Computed values

BeThB$_2$O$_6$ (Pca2$_1$), spin polarisation off by r2SCAN meta-GGA -> calculated density 6.82 g cm⁻³, cohesive energy 7.02 eV/atom
MnO (P4$_2$/mnm) by r2SCAN meta-GGA -> calculated density 4.36 g cm⁻³, formation energy with respect to competing phases 42 meV atom⁻¹, cohesive energy 4.90 eV/atom [expt.: MnO (Fm-3m): cohesive energy = 918.8 kJ/mol (atomization enthalpy from thermochemical formation enthalpies); MnO (cubic, Fm-3m): density = 5.37 g/cm³ (298 K)]
Zr4CdZn2 (Cmmm) by r2SCAN meta-GGA -> calculated density 7.30 g cm⁻³, formation energy with respect to competing phases 39 meV atom⁻¹, cohesive energy 4.02 eV/atom, N(E$_F$) 1.00 per eV per atom
Al$_3$Cu (Pm$\bar{3}$m) by GGA-PBEsol -> calculated density 4.060 g cm⁻³, mean nearest-neighbour distance 2.754 Å, length of lattice vector a 3.895 Å, mean nearest-neighbour (NN) distance of copper for a coordination number of 12 2.754 Å, mean nearest-neighbour (NN) distance of aluminum for a coordination number of 12 2.754 Å
CsGdPt4Ga2 (P-6m2) by r2SCAN meta-GGA -> calculated density 10.94 g cm⁻³, cohesive energy 4.86 eV/atom, N(E$_F$) 0.41 per eV per atom
K$_2$Cu$_2$Te$_5$ (Cmcm) by r²SCAN+rVV10 -> calculated density 5.37 g cm⁻³, formation energy with respect to competing phases 7 meV atom⁻¹, cohesive energy 3.02 eV/atom, N(E$_F$) 0.07 per eV per atom
Ba$_2$BiSbF$_2$ (P$\bar{4}$m2) by r²SCAN+rVV10 -> calculated density 6.09 g cm⁻³, cohesive energy 4.39 eV/atom, N(E$_F$) 0.22 per eV per atom
Ni$_3$S$_2$ (P2$_1$/m) by r2SCAN meta-GGA -> calculated density 5.59 g cm⁻³, formation energy with respect to competing phases 147 meV atom⁻¹, N(E$_F$) 0.54 per eV per atom [expt.: Ni3S2 (heazlewoodite, R32): density = 5.82 g/cm³]
Ti$_4$GaSi$_7$ (I$\bar{4}$m2) by r2SCAN meta-GGA -> calculated density 4.41 g cm⁻³, formation energy with respect to competing phases -2 meV atom⁻¹, cohesive energy 5.07 eV/atom, N(E$_F$) 0.26 per eV per atom
VBrCl (Pc) by r²SCAN+rVV10 -> calculated density 4.06 g cm⁻³, formation energy with respect to competing phases 62 meV atom⁻¹, cohesive energy 4.04 eV/atom
CuTaMoO$_6$ (R3) by r2SCAN meta-GGA -> calculated density 6.78 g cm⁻³, formation energy with respect to competing phases 77 meV atom⁻¹, cohesive energy 5.98 eV/atom
Re$_2$TcC (P$\bar{3}$m1) by GGA-PBE -> calculated density 16.13 g cm⁻³, formation energy with respect to competing phases 27 meV atom⁻¹, cohesive energy 7.63 eV/atom, N(E$_F$) 0.47 per eV per atom